Simulation summary

1. WMgN$_2$ (P$\bar{6}$m2, hexagonal): r2SCAN meta-GGA cell volume V 78.24 Å³, number of formula units Z 2